Computed values

Task: estimate the r²SCAN result for hexagonal SrAl₂O₄ in No. 173 (remark: signs depend on the cell's orientation).
Answer: Pockels coefficient (r41) 0.51 pm/V, Pockels coefficient (r33) -0.39 pm/V, Pockels coefficient (r13) -0.22 pm/V and Pockels coefficient (r51) 0.22 pm/V

Task: estimate the r2SCAN and r2SCAN+rVV10 result for W₂MoS₆ in No. 156 (remark: signs depend on the cell's orientation).
Answer: Pockels coefficient (r51) 0.04 pm/V, Pockels coefficient (r22) 0.03 pm/V, Pockels coefficient (r33) -0.02 pm/V and Pockels coefficient (r13) 0.02 pm/V